DFT results

r2SCAN meta-GGA predicts that Ag6BrF7 (R3) has an average volume per atom of 15.9 Å³ per atom.
r2SCAN+SOC gives Lu3InC6N12 (R3) an average volume per atom of 14.9 Å³ per atom.
HSE06 hybrid DFT predicts that Y2Zn2Pb (P4/mbm) has an average volume per atom of 23.5 Å³ per atom.
r2SCAN+rVV10 gives Cs2UO2(NO3)4 (P21/c) an average volume per atom of 15.0 Å³ per atom.
r2SCAN meta-GGA gives SrPtAl (Pbcm) an average volume per atom of 22.9 Å³ per atom.
r2SCAN+rVV10 predicts that HfPd2 (P6222) has an average volume per atom of 16.5 Å³ per atom.
r2SCAN+rVV10 gives Rb2ZrAs2 (Ibam) an average volume per atom of 36.3 Å³ per atom.
r2SCAN+rVV10 gives Ta10Sb5As2Te (Pm) an average volume per atom of 20.1 Å³ per atom.
r2SCAN meta-GGA gives YAg4 (I4/m) an average volume per atom of 19.3 Å³ per atom.
r2SCAN meta-GGA predicts that Ba2InAl4Ge3 (P-4m2) has an average volume per atom of 24.0 Å³ per atom.
r2SCAN meta-GGA predicts that BaSrTi2OSe2F2 (I4mm) has an average volume per atom of 18.6 Å³ per atom.
r2SCAN meta-GGA predicts that SrPdZn2Sn (Imm2) has an average volume per atom of 22.0 Å³ per atom.